{"formula": "rhombohedral InNaS2SeZn", "sg": "R3m", "xc": "HISS", "calculated HISS band gap [eV]": 2.77, "calculated difference between the lowest direct and fundamental band gaps (E_dir − E_g) in HISS [eV]": 0.00}